DFT-r2SCAN gives N6 Nb1 Si2 Ta1 [Pbcn] a unit-cell volume of 463.6 Å³, a number of formula units Z of 4 and a volume per atom of 11.59 Å³. PBE+U predicts that Ba2 Fe4 O11 Y2 [Cmmm] has a unit-cell volume (Z = 2) of 484.9 Å³ and a volume per atom of 12.76 Å³. DFT-r2SCAN predicts that Al2 C7 O1 Si6 [Pmc2₁] has a unit-cell volume of 337.0 Å³ and a number of formula units Z of 2. DFT-HSE06 predicts that rocksalt CoO has a unit-cell volume of 76.80 Å³ and a number of formula units Z of 4. r2SCAN+rVV10 gives Br8 Ge1 Sb1 [P1̄] a unit-cell volume (20 atoms) of 683.4 Å³. DFT-r2SCAN gives Er2 O9 Se3 [P1̄] a unit-cell volume (Z = 2) of 416.6 Å³. DFT-PBEsol gives W5Co [Cmmm] a unit-cell volume (12 atoms) of 179.0 Å³. DFT-PBEsol predicts that Ce1 O1 Se1 [F4̄3m] has a unit-cell volume (Z = 4) of 241.7 Å³. DFT-PBEsol predicts that MgMnZn6 [Amm2] has a unit-cell volume (Z = 2) of 229.5 Å³ and a volume per atom of 14.34 Å³. r2SCAN+rVV10 predicts that RbLiMn2P2 [P4mm] has a unit-cell volume of 130.0 Å³, a number of formula units Z of 1 and a volume per atom of 21.66 Å³. DFT-PBEsol gives Ge3 Pt1 Sr1 [I4mm] a unit-cell volume of 202.9 Å³ and a number of atoms in the cell of 10. DFT-PBEsol gives Au1 Sb1 Sn2 [P3̄m1] a unit-cell volume (Z = 1) of 103.6 Å³. r2SCAN+rVV10 gives CsAu4InS4 [P42/nmc] a unit-cell volume of 577.8 Å³ and a number of atoms in the cell of 20. DFT-r2SCAN gives CaMg8Pd4 [I4/mmm] a unit-cell volume of 498.9 Å³, a number of formula units Z of 2 and a volume per atom of 19.19 Å³. r2SCAN+rVV10 gives C₉H₅N₃ [P2₁/c] a unit-cell volume of 702.4 Å³, a number of formula units Z of 4 and a volume per atom of 10.33 Å³. DFT-r2SCAN predicts that simple cubic Sb has a unit-cell volume of 29.24 Å³ and a number of atoms in the cell of 1.